Computed values

Crystal; Space group; Theory; Mean free path of electrons at 300 K [nm]
monoclinic Hf₂ZrC₂; C2/m, #12; phonons alone in PBEsol, at 300 K; 9.8